DFT results

Formula, Symmetry, System, Method, Result
Ti5Ru, P63/mmc, -, r²SCAN, interband ε2 (3 eV) 19; interband ε2 (5 eV) 9.0
Fe3OF5, Pm, -, HSE06, computed band gap 1.0 eV
Zr4CuC2N, R-3m, -, r²SCAN, magnetic moment 0.0 μB/atom
AgZn3GaS5, P1, "Zn-on-Ag antisite defect, site 1a at 0 0 0, in the growth that favours it most", r2SCAN with HSE06 band edges, formation energy with Fermi level at valence band top (charge +1) -1.22 eV; formation energy with Fermi level at valence band top (charge 0) 1.59 eV; formation energy with Fermi level at valence band top (charge -1) 4.85 eV
Rh3Sn4, C2/m, "(100) surface, 12.5 Å film", GGA-PBEsol, surface energy 1.7 J/m2
MgAuO2, Cmmm, -, r²SCAN, reflectance (450 nm) 25 %; reflectance (550 nm) 24 %; reflectance (633 nm) 20 %; reflectance (650 nm) 20 %
BiGaO3, Pmc21, -, r²SCAN, static dielectric constant 50
Ga2Te2Se, Cc, -, r2SCAN+rVV10, volume 29 Å³/atom
B4NAs3, Amm2, -, GFN1-xTB (tight binding), lowest optical phonon at the zone centre (negative if imaginary) 59.25 cm⁻¹
Ta6NbIr, Cmmm, -, r²SCAN, computed band gap with spin-orbit coupling 0.00 eV
LaBiAl2O6 (010) surface, Cmc21, -, r²SCAN, surface energy 1.5 J/m2
L12 FePd3, -, at 300 K, r²SCAN, median free path (heat carriers) 7.4 nm; median speed (heat carriers) 2.4 km/s; median lifetime (heat carriers) 2.9 ps
Zn4V2O9, P21, -, r²SCAN, bulk modulus 111 GPa
X2-lutetium orthosilicate, C2/c, holes, r2SCAN with spin–orbit coupling, highest power factor over relaxation time (300 K) 11 ×10¹⁰ W/(m K² s); highest power factor over relaxation time (600 K) 9.7 ×10¹⁰ W/(m K² s); highest power factor over relaxation time (900 K) 7.9 ×10¹⁰ W/(m K² s)
Co2CrS4, I-42m, -, LDA, magnetic moment 0.0 μB/atom
K3Ba2AmO6, C2/m, -, r²SCAN, energy above hull 0.0 meV/atom; cohesive energy 4.53 eV/atom; density 5.29 g/cm³; formation energy with spin-orbit coupling -2.420 eV/atom
BaSrGeO4, P212121, -, r²SCAN, mean on site force constant (Ba) 95 N/m; mean on site force constant (Sr) 113 N/m; mean on site force constant (Ge) 602 N/m; mean on site force constant (O) 198 N/m
V2B3, Cmcm, +1% uniaxial strain along [100], GGA-PBEsol, lowest optical phonon at the zone centre (negative if imaginary) 193.7 cm⁻¹
Cs2LiGdCl6, Fm-3m, -, r2SCAN+rVV10, field gradient Vzz (Cs) 0.00 ×10²¹ V/m²; field gradient Vzz (Li) 0.00 ×10²¹ V/m²; field gradient Vzz (Gd) 0.00 ×10²¹ V/m²; field gradient Vzz (Cl) 3.75 ×10²¹ V/m²; field gradient's asymmetry (Cl) 0.00; quadrupole coupling size (Cl) 7.41 MHz
ZrNi2P2, I4/mmm, +0.5% biaxial strain in the (100) plane, r²SCAN, volume 13 Å³/atom
PuWO6, R-3, -, r²SCAN, computed band gap 0.7 eV
Pt3Cu4, R-3, -, r²SCAN, plasma frequency 4.63 eV; rms Fermi velocity 4.07 ×10⁵ m/s; resistivity times mean free path 12.4 ×10⁻¹⁶ Ω m²; lowest plasma frequency 4.55 eV; highest plasma frequency 4.79 eV; resistivity times mean free path along best axis 12.2 ×10⁻¹⁶ Ω m²
Sr4Cr3O10, I4/mmm, -, r²SCAN, volume 12 Å³/atom
Ca2Cu3ZnGa4, P-4m2, "Ge substituting for Ga (site 3 of 3), 1 in 16", SevenNet-l3i5 (machine-learned potential), substitution energy -0.2 eV